Computed values

Crystal	Space group	System	Method	Result
trigonal CuAgIrRh	P3m1, no. 156	-	revPBE	DOS near E$_F$ (about ±0.2 eV) 0.987 states/eV per atom; Fermi-surface average of v$_F$ 3.626 10⁵ m/s
kotulskite (PdTe)	P63/mmc	-3.6% uniaxial strain along [0001], other dimensions held	r²SCAN	DOS near E$_F$ (about ±0.2 eV) 0.470 states/eV per atom; Fermi-surface average of v$_F$ 6.273 10⁵ m/s; directionally averaged bare plasma frequency 6.083 eV; Drude ħω_p (ab-plane component) 5.543 eV; free-carrier plasma energy in the c direction 7.040 eV; (ρλ)_avg over directions 9.245 10⁻¹⁶ Ω m²